DFT results

r2SCAN+U run on monoclinic Sr2CoTeO6 in P2_1/c finished: magnitude of the spin contribution to the cobalt magnetic moment in the presence of SOC = 2.61 Bohr magnetons
r2SCAN+rVV10 run on orthorhombic Ba2LaMnSe5 in Cmc2_1 finished: phonon band centre = 114 cm⁻¹, Debye temperature from the mean phonon frequency = 219 K, largest phonon band gap = 31 cm⁻¹, zero-point energy (ZPE) = 21.2 meV/atom, mass-specific isochoric heat capacity at 298 K = 0.252 J/(g K)